CoNi3PbGe (P3m1); MACE-MPA-0 (machine-learned potential); unit cell volume 84.24 Å³; number of atoms in the cell 6
V3ZrS3Se5 (Cm); r2SCAN+D3(BJ); unit cell volume (24 atoms) 492.3 Å³
ZrSi7C4Ge4 (P3m1); PET-OMAD-S (machine-learned potential); unit cell volume (16 atoms) 235.2 Å³
monoclinic Cd2 Mg2 Se5 Te1 Zn2 (No. 6); PET-OMat-S (machine-learned potential); unit cell volume (12 atoms) 335.2 Å³
tetragonal Cs1 K1 Li4 Rb2 Te4 (No. 107); r²SCAN; unit cell volume 788.4 Å³; number of formula units Z 2; volume per atom 32.85 Å³
Au2AgCu2Ga2 (C2/m); LDA; unit cell volume (Z = 2) 201.0 Å³
orthorhombic TiNiSi (No. 62); r²SCAN; unit cell volume 155.5 Å³; number of atoms in the cell 12
InAl5As6 (Pm); r²SCAN; unit cell volume 284.4 Å³; number of formula units Z 1
wurtz-stannite AgCd2GaS4; r²SCAN; unit cell volume (Z = 2) 375.5 Å³
CdHg3S4 (Fmm2); Stillinger-Weber (force field); unit cell volume (32 atoms) 801.8 Å³; volume per atom 25.06 Å³
C15 LaRh2; vdW-DF-cx; unit cell volume 437.5 Å³; number of atoms in the cell 24
tetragonal Mo1 N1 Ti1 (No. 109); r²SCAN; unit cell volume 144.1 Å³; number of formula units Z 4
InAl3P3As (P3m1); GGA-PBEsol; unit cell volume (8 atoms) 177.7 Å³; volume per atom 22.21 Å³
rhombohedral C3 Mg2 Ti5 (No. 166); r²SCAN; unit cell volume (hexagonal axes, Z = 3) 432.6 Å³
TbCoBeSi (Cmcm); GGA-PBE; unit cell volume (16 atoms) 247.4 Å³
orthorhombic C1 Li1 N1 (No. 62); r²SCAN; unit cell volume (Z = 4) 209.5 Å³